First-principles data

Formula & Space group & Functional & Remark & Result \\
\hline
Mo2RhS2Se4 & P3m1 & optB88-vdW & - & unit-cell volume 187.4 Å³; number of atoms in the cell 9 \\
K3TiSe3 & P21/c & r2SCAN+rVV10 & - & conventional cell volume 850.9 Å³; number of atoms in the cell 28 \\
NbVS3Te & P3m1 & rVV10 & - & unit cell volume (6 atoms) 125.7 Å³ \\
CoCrY$_2$Si$_2$C & Cm & DFT (r2SCAN) & - & volume of the unit cell 221.8 Å³; number of formula units Z 2; volume per atom 15.84 Å³ \\
GaAl$_2$InSe$_6$ & Cm & SevenNet-0 (machine-learned potential) & doubtful: it relaxed to a cell whose proportions differ from the given one's by over 8% & unit cell volume 550.1 Å³; number of formula units Z 2 \\
ordered Mg$_{0.375}$Zn$_{0.625}$S$_{0.75}$Te$_{0.25}$ & P3m1 & DFT (PBEsol) & - & unit cell volume (16 atoms) 361.6 Å³; volume per atom 22.60 Å³ \\
InMnKF$_6$ & Imma & PBE+U & - & cell volume 684.4 Å³; number of formula units Z 4 \\
Ru$_2$TaGe & Fm$\bar{3}$m & optB88-vdW & - & volume of the conventional unit cell 241.1 Å³; number of formula units Z 4 \\
Ga$_4$Mn$_3$ & Immm & MACE-MPA-0 (machine-learned potential) & - & unit-cell volume 202.1 Å³; number of formula units Z 2 \\
GdBiV$_5$O$_{18}$P & P1 & DFT (r2SCAN) & - & volume of the unit cell (26 atoms) 378.8 Å³ \\
NiAs-type magnesium selenide & - & DFT-LDA & - & volume of the conventional unit cell 78.92 Å³; number of atoms in the cell 4 \\
InSnRbBr$_5$Cl & P1 & DFT (PBEsol) & - & cell volume V (9 atoms) 335.7 Å³ \\
CoCu$_3$O$_6$ & R3 & r2SCAN+U & - & cell volume V (hexagonal axes) 275.4 Å³; number of formula units Z 3 \\
HgAl2Se2Te2 & C2 & PET-OMAD-S (machine-learned potential) & - & cell volume (14 atoms) 399.3 Å³ \\
AuLa$_2$Sb$_4$ & P$\bar{4}$m2 & DFT (r2SCAN) & - & volume of the conventional unit cell (7 atoms) 205.1 Å³ \\
ZnCaGe & P6$_3$/mmc & SevenNet-l3i5 (machine-learned potential) & - & unit cell volume (6 atoms) 133.0 Å³ \\